Computed values

CdMg3Se4 (Pmm2, #25); LDA; unit-cell volume: 205.7 Å³; number of formula units Z: 1
Ag2AuS2 (I4/mmm, #139); r2SCAN+rVV10; unit-cell volume: 201.8 Å³; number of atoms in the cell: 10; volume per atom: 20.18 Å³
Sr2Mo3O8 (C2/m); TPSS; unit-cell volume: 350.4 Å³; number of atoms in the cell: 26; volume per atom: 13.48 Å³
InTe (P2/m, #10); r2SCAN+rVV10; unit-cell volume: 582.7 Å³; number of formula units Z: 8